crystal; space group; functional; absolute difference between the RPA and DFT formation energies [eV/atom]
MoCrC2; Pmm2; derived from PBEsol and from the RPA on formation and cohesion (on r2SCAN's orbitals); 0.06